CaThH4 (calcium thorium hydride) in P4/mmm, no. 123 by r2SCAN meta-GGA -> plasma frequency 3.71 eV, rms Fermi velocity 5.39 ×10⁵ m/s, resistivity times mean free path 19.8 ×10⁻¹⁶ Ω m², lowest plasma frequency 3.13 eV, highest plasma frequency 4.66 eV, resistivity times mean free path along best axis 12.7 ×10⁻¹⁶ Ω m²
TiRh4Zn2Si (titanium rhodium zinc silicide) in P4/mmm, no. 123 by r2SCAN meta-GGA -> plasma frequency 3.90 eV, rms Fermi velocity 5.89 ×10⁵ m/s, resistivity times mean free path 20.0 ×10⁻¹⁶ Ω m², lowest plasma frequency 3.64 eV, highest plasma frequency 4.37 eV, resistivity times mean free path along best axis 15.4 ×10⁻¹⁶ Ω m²